r2SCANh gives SrCa3O4 (Cmmm) a conventional cell volume (16 atoms) of 233.1 Å³.

DFT-r2SCAN gives MnGeF6 (R-3) a unit-cell volume (hexagonal axes) of 305.3 Å³ and a number of formula units Z of 3.

BEEF-vdW gives cubic Ta (tantalum) (Im-3m) a cell volume V (2 atoms) of 36.70 Å³ and a volume per atom of 18.35 Å³.

DFT-HSE06 gives orthorhombic Y3GaSe2 (Immm) a volume of the conventional unit cell of 294.2 Å³ and a number of atoms in the cell of 12.

PET-OMAD-S (machine-learned potential) predicts that trigonal InGaBSb3 (P3m1) has a unit cell volume of 158.7 Å³ and a number of formula units Z of 1.

DFT-PBE predicts that orthorhombic NbMo (Imma) has a unit cell volume of 134.7 Å³ and a number of atoms in the cell of 8.

SCAN predicts that hexagonal Ta4GaC2As (P-6m2) has a unit-cell volume of 111.8 Å³ and a number of atoms in the cell of 8.

r2SCAN+D3(BJ) gives 1T-hafnium diselenide (P-3m1) a volume of the unit cell of 75.65 Å³, a number of formula units Z of 1 and a volume per atom of 25.22 Å³.

r2SCAN+rVV10 predicts that cubic Ni3GeH (Pm-3m) has a cell volume of 46.00 Å³, a number of formula units Z of 1 and a volume per atom of 9.200 Å³.

DFT-r2SCAN predicts that orthorhombic MgCd2S3 (Cmc21) has a unit cell volume (Z = 4) of 586.3 Å³.

DFT-r2SCAN predicts that Li2ZrN2 (P-3m1) has a unit cell volume of 50.55 Å³ and a number of atoms in the cell of 5.

r2SCAN+D4 predicts that MgSe (R3m) has a unit cell volume (hexagonal axes) of 781.2 Å³ and a number of formula units Z of 15.